Computed values

cubic ScGd in Pm-3m | r2SCAN (remark: not the ground state) | total magnetic moment per formula unit: 7.32 μB
tetragonal CeBiTe in P4/nmm | PBEsol+U+SOC (remark: another spin order may be lower) | total magnetic moment per formula unit: 0.62 μB
orthorhombic Mg2ZnO3 in Cmcm | r2SCAN | total magnetic moment per formula unit: 0.00 μB
Na5US5 in C2/m | r2SCAN | total magnetic moment per formula unit: 0.00 μB
monoclinic Tl2Ge5S6 in P2_1 | vdW-DF3-opt2 | total magnetic moment per formula unit: 0.00 μB
rhombohedral MgTi3Fe4 in R-3m | HSE06 (remark: doubtful; another spin order may be lower) | total magnetic moment per formula unit: 4.35 μB
cubic Li2MgV3O8 in P4_332 | r2SCAN (remark: the magnetic order is undecided) | total magnetic moment per formula unit: 3.00 μB
LuAlSi in P-6m2 | r2SCAN | total magnetic moment per formula unit: 0.00 μB
Ba4Fe2O7 in C2/m | r2SCAN+U | total magnetic moment per formula unit: 0.00 μB
tetragonal CaNi2Si2 in I4/mmm | r2SCAN | total magnetic moment per formula unit: 0.00 μB
WMoIrCo5 in Amm2 | PBEsol (remark: another spin order may be lower) | total magnetic moment per formula unit: 1.46 μB
orthorhombic Ce2Ag2O2TeS in Imma | r2SCAN (remark: another spin order may be lower) | total magnetic moment per formula unit: 2.0 μB
ilmenite-type MnGeO3 in R-3 | LDA+U | total magnetic moment per formula unit: 0.00 μB
orthorhombic CsHfIO6 in Imma | r2SCAN+rVV10 | total magnetic moment per formula unit: 0.00 μB
orthorhombic PdPt3Sc4O14 in Pmna | r2SCAN | total magnetic moment per formula unit: 0.00 μB
NbWO5Br in P21 | r2SCAN | total magnetic moment per formula unit: 0.00 μB